Calculated properties

formula & symmetry & method & remark & result \\
\hline
rhombohedral C5 Mo1 Zr4 & R$\bar{3}$m, rhombohedral & r²SCAN & - & volume of the unit cell (hexagonal axes, 30 atoms) 372.9 Å³; volume per atom 12.43 Å³ \\
tetragonal Co2 Fe2 Mn1 Pd1 & P4mm, tetragonal & HSEsol & - & volume of the unit cell 75.78 Å³; number of atoms in the cell 6; volume per atom 12.63 Å³ \\
orthorhombic Ag2 Pt5 Rh2 & Imm2, orthorhombic & PET-OMAD-S (machine-learned potential) & - & volume of the unit cell (Z = 2) 268.9 Å³; volume per atom 14.94 Å³ \\
orthorhombic Ge1 O4 Sn1 & Cmmm, orthorhombic & HSE06 & - & volume of the unit cell 127.4 Å³; number of formula units Z 2; volume per atom 10.61 Å³ \\
cubic Cl4 K1 Tl3 & Im$\bar{3}$m, cubic & r2SCAN+rVV10 & - & volume of the unit cell 432.2 Å³; number of formula units Z 2; volume per atom 27.01 Å³ \\
rhombohedral Ca1 La2 O6 Zr1 & R$\bar{3}$, rhombohedral & PBEsol & - & volume of the unit cell (hexagonal axes) 440.5 Å³; number of formula units Z 3; volume per atom 14.68 Å³ \\
Li2SrNb2S7 & I4/mmm & PBEsol & - & volume of the unit cell 469.5 Å³; number of atoms in the cell 24; volume per atom 19.56 Å³ \\
Zr2HfCN2 & I4/mmm & PBE & - & volume of the unit cell 147.4 Å³; number of formula units Z 2 \\
hexagonal As1 Cd2 I1 & P$\bar{6}$m2, hexagonal & PBEsol & - & volume of the unit cell 105.3 Å³; number of atoms in the cell 4 \\
LiZn4GaN4 & C2 & HSE06 & - & volume of the unit cell (Z = 2) 224.6 Å³ \\
NaInSe2 & R-3m & PBE & - & volume of the unit cell (hexagonal axes) 298.9 Å³; number of atoms in the cell 12 \\
trigonal Mo1 N2 Nb1 & P$\bar{3}$m1, trigonal & PBEsol & - & volume of the unit cell (Z = 1) 40.73 Å³ \\
D-type erbium(III) sulfide & - & vdW-DF3-opt2 & - & volume of the unit cell (Z = 6) 680.7 Å³; volume per atom 22.69 Å³ \\
orthorhombic lithium zinc vanadate & Cmcm, orthorhombic & r²SCAN & - & volume of the unit cell 299.9 Å³; number of formula units Z 4 \\
tetragonal Au1 V2 & I4/mmm, tetragonal & PET-OMat-S (machine-learned potential) & - & volume of the unit cell 89.20 Å³; number of atoms in the cell 6 \\
TiCo5 & P-62m & mBEEF & doubtful & volume of the unit cell (Z = 1) 68.21 Å³ \\
tetragonal Au1 Hf2 & I4/mmm, tetragonal & PET-OMAD-S (machine-learned potential) & - & volume of the unit cell (6 atoms) 119.1 Å³; volume per atom 19.84 Å³ \\
monoclinic Ag2 K8 Mo1 S8 & C2, monoclinic & r²SCAN & - & volume of the unit cell (Z = 2) 1224 Å³ \\
tetragonal As2 Sn2 Ti1 Zr1 & P4mm, tetragonal & PBEsol & - & volume of the unit cell 121.4 Å³; number of formula units Z 1 \\
MnWO4 & C2/m & r2SCAN+U & - & volume of the unit cell (Z = 8) 698.9 Å³ \\
tetragonal Al1 Ga1 Sb2 & P$\bar{4}$m2, tetragonal & LDA & - & volume of the unit cell (4 atoms) 113.9 Å³; volume per atom 28.49 Å³ \\
orthorhombic Ge1 Si2 Sn1 & Fmm2, orthorhombic & PBE & - & volume of the unit cell 421.3 Å³; number of formula units Z 4; volume per atom 26.33 Å³ \\
Mo2O3(PO4)2 & P21/m & r²SCAN & - & volume of the unit cell (30 atoms) 417.6 Å³ \\
orthorhombic Co1 I5 W1 & Cmme, orthorhombic & r2SCAN+U+rVV10 & - & volume of the unit cell (28 atoms) 1083 Å³ \\
tetragonal lead(II) oxide & P4/nmm, tetragonal & rVV10 & - & volume of the unit cell (Z = 2) 83.14 Å³ \\
Lu8C3N & R-3m & PBEsol & - & volume of the unit cell (hexagonal axes) 697.0 Å³; number of atoms in the cell 36 \\
cubic As3 In4 Sb1 & P$\bar{4}$3m, cubic & PBE & - & volume of the unit cell 253.9 Å³; number of atoms in the cell 8 \\
trigonal As1 B4 N3 & P3m1, trigonal & GFN1-xTB (tight binding) & - & volume of the unit cell (Z = 1) 61.96 Å³ \\
tetragonal Ag4 Ca1 Mg1 Se8 & I$\bar{4}$, tetragonal & r²SCAN & - & volume of the unit cell (Z = 2) 656.4 Å³; volume per atom 23.44 Å³ \\
tetragonal Cr5 Ir1 & P4/mmm, tetragonal & MACE-MPA-0 (machine-learned potential) & - & volume of the unit cell (Z = 1) 74.62 Å³ \\
orthorhombic Ca1 Cu1 O6 Pt2 & Immm, orthorhombic & r2SCAN+U & - & volume of the unit cell 444.8 Å³; number of atoms in the cell 40 \\
triclinic Fe11 O12 & P$\bar{1}$, triclinic & HSE06 & - & volume of the unit cell (Z = 1) 233.5 Å³ \\